{"compound": "BaMg2Se3", "space_group": "Immm, no. 71", "method": "r²SCAN+rVV10", "magnetic moment [μB per formula unit]": 0.00}
{"compound": "Np2Pu3Nb2O12", "space_group": "C2/m, no. 12", "method": "r²SCAN", "magnetic moment [μB/formula unit]": 2.42}
{"compound": "ScAgSi", "space_group": "F-43m, no. 216", "method": "r²SCAN+rVV10", "magnetic moment [μB/formula unit]": 0.00}
{"compound": "Fe2Co", "space_group": "I4/mmm, no. 139", "method": "OFR2", "M_tot [μB per formula unit]": 7.07}
{"compound": "CuZnGaSe3", "space_group": "Cm, no. 8", "method": "HSE06", "net magnetic moment [μB per formula unit]": 0.00}
{"compound": "UTaB4", "space_group": "P6/mmm, no. 191", "method": "r²SCAN", "remark": "the magnetic order is undecided", "net magnetic moment [μB per formula unit]": 0.00}
{"compound": "BaZr4S8", "space_group": "R-3m", "method": "r²SCAN", "net moment [μB/formula unit]": 0.00}
{"compound": "Co2MnSi", "space_group": "Imm2, no. 44", "method": "r²SCAN", "net magnetisation per formula unit [μ_B]": 6.06}